First-principles data

Compound  Symmetry  Method  Result
FeIn2TiO6  P1  HSE06  calculated least direct gap 1.87 eV
trigonal LiMnAlF6  P-31c  r2SCAN+U  formation energy -3.45 eV/atom